Compound & Space group & Method & Lead of the best antiparallel order over parallel spins by the RPA [meV per magnetic atom] \\
\hline
Fe4Ti2O9 & P1 & derived from the RPA on the spins' coupling (on r2SCAN+U's orbitals) & 124 \\